Computed values

* NbTaMo7 [Fmm2]: r²SCAN+D3(BJ) volume of the unit cell (36 atoms) 571.8 Å³
* Mg3Ge3V2O12 [C2/m]: r²SCAN+U unit cell volume (Z = 4) 832.8 Å³, volume per atom 10.41 Å³
* Y2In3 [Cmce, No. 64]: r2SCAN unit cell volume (20 atoms) 538.2 Å³, volume per atom 26.91 Å³
* D019 Fe3Ga: PET-OMat-S (machine-learned potential) volume of the unit cell (Z = 2) 97.37 Å³
* Ti2GaS [R3m, No. 160]: SevenNet-l3i5 (machine-learned potential) unit cell volume (hexagonal axes, Z = 3) 193.8 Å³, volume per atom 16.15 Å³
* RuAl3 [P4_2/mnm, No. 136]: SevenNet-0 (machine-learned potential) unit cell volume (Z = 4) 278.7 Å³, volume per atom 17.42 Å³
* ZrTa [Pm-3m, No. 221]: PET-OMat-S (machine-learned potential) volume of the unit cell 40.79 Å³, number of atoms in the cell 2, volume per atom 20.40 Å³
* Co3Pt2Ni3 [R-3m]: MACE-MPA-0 (machine-learned potential) cell volume (hexagonal axes, Z = 3) 299.5 Å³
* HfPdAu2 [Pmmn]: PET-OMat-S (machine-learned potential) unit-cell volume (Z = 2) 140.6 Å³
* TiPt5P [P4/mmm]: PBEsol unit cell volume (7 atoms) 104.7 Å³
* CsLaS2 [R3m, No. 160]: r2SCAN volume of the unit cell (hexagonal axes) 395.6 Å³, number of formula units Z 3
* TlAlO2 [I-42d, No. 122]: r²SCAN+rVV10 unit cell volume 239.2 Å³, number of atoms in the cell 16
* Y4P2SeS2 [P-42m, No. 111]: PBE volume of the unit cell (Z = 1) 272.2 Å³
* Ru2PtAg [Pmmm, No. 47]: r²SCAN-L unit cell volume 60.71 Å³, number of formula units Z 1
* In2BP3 [I-4m2, No. 119]: PBEsol conventional cell volume (12 atoms) 240.6 Å³, volume per atom 20.05 Å³
* KSc12Mg12B42 [P6/mmm]: r²SCAN+rVV10 volume of the conventional unit cell (Z = 1) 791.9 Å³
* CrTa4NbB6 [P2/m, No. 10]: HSE06 unit cell volume 137.4 Å³, number of formula units Z 1
* Th3Tl5 [Cmcm, No. 63]: PET-OMat-S (machine-learned potential) unit cell volume 926.3 Å³, number of formula units Z 4
* MgIn2N2 [R-3m, No. 166]: r²SCAN+rVV10 volume of the unit cell (hexagonal axes) 216.3 Å³, number of atoms in the cell 15
* LiCuGa2SeS3 [P1, No. 1]: PBEsol conventional cell volume (Z = 1) 156.8 Å³
* W5Ru3 [Cmmm, No. 65]: PET-OMat-S (machine-learned potential) cell volume V (16 atoms) 246.7 Å³, volume per atom 15.42 Å³
* Ti2W2CN [Imm2, No. 44]: SG4 unit cell volume 145.4 Å³, number of atoms in the cell 12
* Ba3HfTi2O9 [Pmm2, No. 25]: SevenNet-l3i5 (machine-learned potential) cell volume V 209.1 Å³, number of atoms in the cell 15
* RuPd2NiGe2 [P-4m2, No. 115]: SevenNet-l3i5 (machine-learned potential) unit-cell volume 88.35 Å³, number of atoms in the cell 6